W2CrMo3 in Amm2
functional: HSE06
unit cell volume (Z = 2): 179.0 Å³
volume per atom: 14.91 Å³

CaH2B2O5 in Pmn21
functional: r²SCAN+rVV10
unit-cell volume (Z = 2): 165.4 Å³